Computed values

r2SCAN+rVV10 gives hexagonal BiK3 in P63/mmc a share of the positive part of the expansion at 300 K that modes with a negative Grüneisen parameter cancel, by r2SCAN of 9 % and an adiabatic warming under pressure at 300 K by r2SCAN with dispersion forces of 25.63 K/GPa.

r²SCAN predicts that perovskite ScPrO3 has a share of the positive part of the expansion at 300 K that modes with a negative Grüneisen parameter cancel, by r2SCAN of 0.00 %, a mean linear thermal expansion at 300 K in the full quasi-harmonic approximation by r2SCAN of 7.7 10⁻⁶/K, a highest thermal expansion in any direction at 300 K by r2SCAN of 9.8 10⁻⁶/K, a lowest thermal expansion in any direction at 300 K by r2SCAN of 4.0 10⁻⁶/K, a thermal expansion along the least expanding axis at 300 K by r2SCAN of 4.0 10⁻⁶/K and a spread of the thermal expansion among the three axes at 300 K by r2SCAN of 5.8 10⁻⁶/K.